First-principles data

BEEF-vdW run on Bi2CdHfO6 (R3), compare: mixture finished: energy of formation ΔEf at the BEEF-vdW level = -1.855 eV/atom, BEEF-vdW ensemble standard deviation of the formation energy = 0.217 eV/atom, spread of ΔE = E − E(competing-phase mixture) = 23 meV atom⁻¹, proportion of ensemble members predicting it to be more stable than the competing-phase mixture = 18 %
BEEF-vdW run on Ag3LaF12 (Im-3), compare: mixture (remark: relaxed again to a volume 11% larger than its try's) finished: energy of formation ΔEf at the BEEF-vdW level = -1.891 eV/atom, BEEF-vdW ensemble standard deviation of the formation energy = 0.207 eV/atom, spread of ΔE = E − E(competing-phase mixture) = 41 meV atom⁻¹, proportion of ensemble members predicting it to be more stable than the competing-phase mixture = 57 %
BEEF-vdW run on LaThPd2Si6 (P4mm), compare: elements finished: energy of formation ΔEf at the BEEF-vdW level = -0.632 eV/atom, BEEF-vdW ensemble standard deviation of the formation energy = 0.163 eV/atom
BEEF-vdW run on Cu4LaBa (P6/mmm), compare: mixture finished: energy of formation ΔEf at the BEEF-vdW level = -0.202 eV/atom, BEEF-vdW ensemble standard deviation of the formation energy = 0.130 eV/atom, spread of ΔE = E − E(competing-phase mixture) = 93 meV atom⁻¹, proportion of ensemble members predicting it to be more stable than the competing-phase mixture = 68 %
BEEF-vdW run on Os4YLaP4 (P4/mmm), compare: mixture finished: energy of formation ΔEf at the BEEF-vdW level = -0.743 eV/atom, BEEF-vdW ensemble standard deviation of the formation energy = 0.105 eV/atom, spread of ΔE = E − E(competing-phase mixture) = 84 meV atom⁻¹, proportion of ensemble members predicting it to be more stable than the competing-phase mixture = 25 %